Crystal & Symmetry & Functional & Result \\
\hline
orthorhombic Ba$_{2}$In$_{2}$Se$_{5}$ & Pbca & HSE06 & volume of the unit cell 2282 Å³; number of formula units Z 8; volume per atom 31.69 Å³ \\
YBi2O3Cl3 & P4/nmm & HSE06 & volume of the unit cell (18 atoms) 349.6 Å³; volume per atom 19.42 Å³ \\
rhombohedral ordered CdSe$_{0.2}$Te$_{0.8}$ & R3m & SevenNet-0 (machine-learned potential) & volume of the conventional unit cell (hexagonal axes, 30 atoms) 1054 Å³ \\
hexagonal LaF$_{3}$ & P6$_{3}$/mmc & PBEsol & cell volume 107.6 Å³; number of formula units Z 2; volume per atom 13.45 Å³ \\
hexagonal SmRh$_{6}$As$_{4}$ & P$\bar{6}$m2 & r2SCAN & volume of the unit cell (11 atoms) 172.3 Å³ \\
tetragonal MoPt & P4/mmm & MACE-MPA-0 (machine-learned potential) & unit-cell volume (2 atoms) 30.83 Å³ \\
monoclinic MoSSe & Cm & rev-vdW-DF2 & cell volume V 345.5 Å³; number of formula units Z 6 \\
B2 IrAl & Pm$\bar{3}$m & r2SCAN & volume of the conventional unit cell (2 atoms) 26.84 Å³; volume per atom 13.42 Å³ \\
tetragonal Au$_{9}$InSnSb & P4mm & PBE & volume of the unit cell (12 atoms) 234.3 Å³; volume per atom 19.52 Å³ \\
tetragonal MgCeSn & I4/mmm & WC & cell volume 316.4 Å³; number of atoms in the cell 12 \\
hexagonal In$_{2}$Nb$_{3}$Se$_{4}$S$_{2}$ & P$\bar{6}$m2 & r²SCAN+rVV10 & cell volume 239.1 Å³; number of atoms in the cell 11 \\
tetragonal Ba$_{2}$Y$_{2}$Sn$_{2}$O & I4/mmm & MACE-MPA-0+D3(BJ) (machine-learned potential) & unit cell volume 411.6 Å³; number of atoms in the cell 14 \\
TiS & Fm-3m & r2SCAN & unit cell volume (Z = 4) 128.7 Å³; volume per atom 16.09 Å³ \\
rhombohedral BaSnO$_{2}$ & R3m & PBE & volume of the conventional unit cell (hexagonal axes, 12 atoms) 260.0 Å³; volume per atom 21.66 Å³ \\
rhombohedral CdSnO$_{3}$ & R32 & MACE-MPA-0+D3(BJ) (machine-learned potential) & volume of the unit cell (hexagonal axes) 393.0 Å³; number of atoms in the cell 30 \\
orthorhombic Hf$_{2}$ZrPb$_{3}$ & Cmmm & HISS & cell volume (12 atoms) 280.5 Å³; volume per atom 23.38 Å³ \\
tetragonal Ta$_{4}$Mo & I4/m & EAM (force field) & unit cell volume (10 atoms) 174.9 Å³ \\
B2 AuZn & Pm$\bar{3}$m & optB86b-vdW & cell volume (Z = 1) 31.55 Å³ \\
hexagonal Ca$_{2}$CoGa$_{3}$ & P6$_{3}$/mmc & r2SCAN & unit cell volume 224.6 Å³; number of formula units Z 2 \\
orthorhombic NbV$_{2}$C$_{3}$ & Immm & PET-MAD-S 1.6 (machine-learned potential) & cell volume V (Z = 2) 118.1 Å³; volume per atom 9.841 Å³ \\
MoMn3 & Cmcm & PBEsol & unit cell volume (16 atoms) 191.0 Å³ \\
Sc2Hf5ZrN8 & I4/mmm & PET-OMat-S (machine-learned potential) & conventional cell volume 372.8 Å³; number of formula units Z 2 \\
hexagonal BiCl$_{3}$ & P6$_{3}$/mmc & r²SCAN+rVV10 & cell volume V (Z = 2) 257.9 Å³ \\
orthorhombic CsVO$_{3}$ & Pbcm & MS2 & conventional cell volume (20 atoms) 392.8 Å³ \\
full-Heusler NbNi$_{2}$Sn & - & PBEsol & unit-cell volume 229.1 Å³; number of formula units Z 4; volume per atom 14.32 Å³ \\
KLiSe & P4/nmm & r2SCAN & cell volume (6 atoms) 146.2 Å³ \\
Chevrel-phase Mo$_{3}$Se$_{4}$ & - & r2SCAN & unit cell volume (hexagonal axes) 932.0 Å³; number of formula units Z 6 \\
triclinic C$_{7}$H$_{8}$Cl$_{3}$N$_{4}$ORe & P$\bar{1}$ & r²SCAN+rVV10 & unit-cell volume (48 atoms) 566.9 Å³ \\
monoclinic HfZr$_{2}$SnSe$_{8}$ & Cm & PBE+D3(BJ) & unit cell volume 595.5 Å³; number of atoms in the cell 24 \\
monoclinic Zn$_{3}$Hg$_{5}$Se$_{4}$Te$_{4}$ & Cm & PBEsol & unit cell volume 932.1 Å³; number of formula units Z 2 \\
tetragonal Pb$_{2}$ThO$_{4}$ & P4/mmm & HSE06 & unit-cell volume 160.9 Å³; number of atoms in the cell 7 \\
cubic NaAg$_{2}$AlBr$_{6}$ & Fm$\bar{3}$m & PBEsol & unit cell volume 1100 Å³; number of formula units Z 4; volume per atom 27.50 Å³ \\